Simulation summary

When CeBr2 (space group R3m) is calculated with r2SCAN+rVV10, the m(Ce) is 1.37 μB. We ran r²SCAN on Ga2Ni9Mn (space group P4/mmm) and found that its m(Mn) is 3.52 μB and its m(Ga) is -0.04 μB. We ran r²SCAN on RuHfSr2O6 (space group I4/m) and found that its m(Ru) is 1.13 μB. When CuTiBaAs2 (space group I-4m2) is calculated with r²SCAN, the m(Ti) is 0.61 μB. When CoFe3 (space group P21/m) is calculated with r²SCAN, the m(Co) is 2.03 μB. When MnFe5Rh6 (space group Cmmm) is calculated with r²SCAN, the m(Mn) is 3.95 μB. When Co3CuCa2Sr2O12 (space group Pm) is calculated with r2SCAN+U, the m(Cu) is -0.21 μB. We ran r²SCAN on Co4NbTa (space group F-43m) and found that its m(Ta) is 0.16 μB, its m(Nb) is 0.36 μB and its m(Co) is 1.56 μB. When CuNiO2 (space group P63/mmc) is calculated with r2SCAN+U, the m(Cu) is -0.17 μB, the m(Ni) is 1.30 μB and the m(O) is -0.09 μB. When Lu7GdO12 (space group I212121) is calculated with r²SCAN, the m(Gd) is 6.84 μB. When Sn2Ni9Sc (space group P4/mmm) is calculated with r²SCAN, the m(Sc) is -0.06 μB. When RhMnSi (space group P-62m) is calculated with r²SCAN, the m(Mn) is 3.77 μB and the m(Rh) is 0.27 μB. When RbNaNpCl5 (space group C2/c) is calculated with r2SCAN+U, the m(Np) is 3.70 μB. We ran r²SCAN on Pd5Fe2 (space group C2/c) and found that its m(Fe) is 3.48 μB. When AmI5 (space group Cm) is calculated with r2SCAN+rVV10, the m(Am) is 6.14 μB. We ran r2SCAN+U on PuAg2F6 (space group Immm) and found that its m(Pu) is 3.57 μB.